Compound, Space group, Method, m_e* [m₀]
NbSe2Br2, P-1, r2SCAN+rVV10, 1.30